{"compound": "RbZnNpTe3", "space_group": "Cmcm", "method": "r²SCAN+rVV10", "valence band effective density of states Nv at 300 K [per cm³]": 2.7e+19, "energy separation to the next valence band of the same spin [eV]": 0.00, "energy distance to the opposite-spin VBM [eV]": 1.05}
{"compound": "PbPuO4", "space_group": "Pbcm", "method": "r2SCAN", "valence band effective density of states Nv at 300 K [per cm³]": 7.3e+20, "energy separation to the next valence band of the same spin [eV]": 0.00, "energy distance to the opposite-spin VBM [eV]": 0.16}
{"compound": "AgF6K3", "space_group": "P21/c, No. 14", "method": "r2SCAN", "valence band effective density of states Nv at 300 K [per cm³]": 1.3e+21, "energy separation to the next valence band of the same spin [eV]": 0.00, "energy distance to the opposite-spin VBM [eV]": 0.98}
{"compound": "Cr2MgSe6Sn", "space_group": "R3, No. 146", "method": "r2SCAN", "valence band effective density of states Nv at 300 K [per cm³]": 1.2e+20, "energy separation to the next valence band of the same spin [eV]": 0.00, "energy distance to the opposite-spin VBM [eV]": 0.11}